Computed values

formula, space group, theory, volume [Å³/atom]
Zr2MoGe2, P4/mbm, r²SCAN, 18